Simulation summary

compound & symmetry & method & modulus of rigidity (G) [GPa] & Young modulus [GPa] & Poisson's ratio (μ) & mass per unit volume [g/cm^3] & modulus of hydrostatic compression [GPa] & universal elastic anisotropy index \\
\hline
Ba$_3$MgPtO$_6$ & R$\bar{3}$c, #167 & DFT (r2SCAN) & 52.1 & 135 & 0.29 & 7.14 & 109 & 0.32 \\